When the (010) facet of Ru4SiP (space group #11) is calculated with learned potential, on a structure that it relaxed and DFT didn't, the adsorption energy of N by a learned potential, which relaxed the structure is -0.40 eV, the adsorption energy of O by a learned potential, which relaxed the structure is 0.01 eV and the adsorption energy of N less that of O by a learned potential, which relaxed the structure is -0.42 eV. We ran PET-MAD, on a structure that it relaxed and DFT didn't on the (201) facet of Y2Rh2In (space group #127) and found that its adsorption energy of N by a learned potential, which relaxed the structure is -0.52 eV.